First-principles data

AgMg2GaS4 (I-42m, no. 121)
functional: r2SCAN meta-GGA
remark: signs depend on the cell's orientation
electrooptic constant r63: 1.28 pm/V
electrooptic constant r41: 0.90 pm/V

LaPdSbO6 (P312, no. 149)
functional: r2SCAN meta-GGA
remark: signs depend on the cell's orientation
electrooptic constant r22: -1.65 pm/V
electrooptic constant r41: -0.63 pm/V

chalcopyrite MgSiN2 (I-42d, no. 122)
functional: r2SCAN meta-GGA
remark: signs depend on the cell's orientation
electrooptic constant r63: 0.96 pm/V
electrooptic constant r41: 0.43 pm/V

8H-SiC (P63mc, no. 186)
functional: r2SCAN meta-GGA
remark: signs depend on the cell's orientation
electrooptic constant r13: 0.28 pm/V
electrooptic constant r51: 0.27 pm/V

B2SeS2 (I41md, no. 109)
functional: r2SCAN meta-GGA
remark: signs depend on the cell's orientation
electrooptic constant r13: -0.52 pm/V
electrooptic constant r51: -0.44 pm/V
electrooptic constant r33: -0.30 pm/V

Ba3GeO5 (P-43m, no. 215)
functional: r2SCAN meta-GGA
remark: signs depend on the cell's orientation
electrooptic constant r41: -5.55 pm/V

Au2(SeO3)2(SeO4) (Cmc21, no. 36)
functional: r²SCAN and r²SCAN+rVV10
remark: signs depend on the cell's orientation
electrooptic constant r33: 1.84 pm/V
electrooptic constant r13: -1.02 pm/V
electrooptic constant r23: 0.58 pm/V
electrooptic constant r42: 0.16 pm/V
electrooptic constant r51: -0.10 pm/V

NaLiB4O7 (Fdd2)
functional: r2SCAN meta-GGA
remark: signs depend on the cell's orientation
electrooptic constant r23: 0.74 pm/V
electrooptic constant r51: 0.60 pm/V
electrooptic constant r42: 0.56 pm/V
electrooptic constant r33: -0.30 pm/V
electrooptic constant r13: 0.26 pm/V